With LDA, we obtain for Rb2LuGaBrCl5 [P1] (remark: doubtful: it includes the strain energy of another functional's geometry) an E_mix (ref. Rb₂LuGaBr₆ and Rb₂LuGaCl₆, both R-3) of -2.542 meV per atom.